{"compound": "monoclinic KDy(C2O4)(SO4)·H2O", "space_group": "P2_1/c", "method": "r²SCAN+rVV10", "n(C 2p) per atom summed over filled states": 1.8, "DOS-weighted average of E − E_VBM over occupied C 2p states [eV]": -6.51, "n(S 3p) per atom summed over filled states": 1.2, "DOS-weighted average of E − E_VBM over occupied S 3p states [eV]": -5.88, "n(O 2p) per atom summed over filled states": 4.8, "DOS-weighted average of E − E_VBM over occupied O 2p states [eV]": -3.08}
{"compound": "tetragonal SnNiCa", "space_group": "P4/nmm", "system": "under uniaxial strain of +2% in the [001] direction", "method": "r2SCAN", "mean atomic volume [Å^3/atom]": 23}